First-principles data

Crystal  Symmetry  Case  Theory  Volume [Å³/atom]
U₄ReOsAl₆  P-3m1  +3% uniaxial strain along [0001]  PET-OMat-S (machine-learned potential)  18.4